We ran PET-MAD-S 1.6 (machine-learned potential) on Pt2InTe3 (P-3m1, No. 164) and found that its cell volume (6 atoms) is 148.8 Å³. We ran PBEsol on CuPt2Zr (I4/mmm, No. 139) and found that its cell volume (Z = 2) is 122.9 Å³ and its volume per atom is 15.37 Å³. When In3Ni3Sb2 (Pmm2, No. 25) is calculated with PBE, the cell volume is 169.7 Å³, the number of atoms in the cell is 8 and the volume per atom is 21.21 Å³. When Mo3W2 (Fmmm, No. 69) is calculated with EAM (force field), the cell volume (20 atoms) is 315.0 Å³. When B2 AuZn (Pm-3m) is calculated with r2SCAN, the cell volume (Z = 1) is 31.26 Å³. We ran PBEsol on NaCl-type tin monosulfide and found that its cell volume is 188.7 Å³, its number of formula units Z is 4 and its volume per atom is 23.59 Å³. When IrSiTe (P2_1/c, No. 14) is calculated with PET-OMat-S (machine-learned potential), the cell volume (12 atoms) is 237.0 Å³ and the volume per atom is 19.75 Å³. When ThAl2CaO6 (Pmc2_1, No. 26) is calculated with r2SCAN, the cell volume (20 atoms) is 211.0 Å³. We ran r2SCAN+SOC on VTaTiC2 (C2, No. 5) and found that its cell volume (10 atoms) is 119.9 Å³. We ran PBE on ScFeRh (Imma) and found that its cell volume is 185.6 Å³, its number of formula units Z is 4 and its volume per atom is 15.47 Å³. When Hg2CdS3 (P3m1, No. 156) is calculated with Stillinger-Weber (force field), the cell volume (Z = 1) is 150.2 Å³ and the volume per atom is 25.03 Å³. We ran r2SCAN+rVV10 on Cs2NaBiBr6 (Fm-3m) and found that its cell volume (Z = 4) is 1456 Å³ and its volume per atom is 36.39 Å³. When MoGd2O2 (I4/mmm, No. 139) is calculated with PBEsol, the cell volume is 190.1 Å³ and the number of atoms in the cell is 10. We ran PET-OMat-S (machine-learned potential) on AlCa2Ba (P2_1/m, No. 11) and found that its cell volume is 316.2 Å³ and its number of formula units Z is 2. When RbSi (rubidium silicide) (P-62m, No. 189) is calculated with MACE-MPA-0 (machine-learned potential), the cell volume is 553.8 Å³ and the number of atoms in the cell is 12. When VMgSi2O6 (C2/c, No. 15) is calculated with r2SCAN+U, the cell volume is 411.2 Å³ and the number of formula units Z is 4.